DFT results

compound & symmetry & method & reflectivity (450 nm) [%] & reflectivity (550 nm) [%] & reflectivity (633 nm) [%] & reflectivity (650 nm) [%] \\
\hline
TiPdZnIn & F-43m & DFT-r2SCAN & 39 & 41 & 44 & 46 \\
ScZrIrCu & F-43m & DFT-r2SCAN & 31 & 43 & 46 & 48 \\